DFT results

r2SCAN shifted to the HSE06 gap run on LiVO2F2 (P21/m) finished: direct-transition absorption onset at α = 1 × 10⁴ cm⁻¹ = 3.99 eV, computed absorption onset relative to the band gap = 0.47 eV, direct-transition absorption onset at α = 10 × 10⁴ cm⁻¹ = 3.99 eV, optical absorption coefficient for vertical transitions at a wavelength of 589 nm = 0.00 per μm, limiting efficiency of a 0.5-micrometre-thick solar cell based on the direct absorption spectrum = 0.0 %